Li2TlBiBr6 (R-3)
functional: r²SCAN
unit cell volume (hexagonal axes, Z = 3): 1013 Å³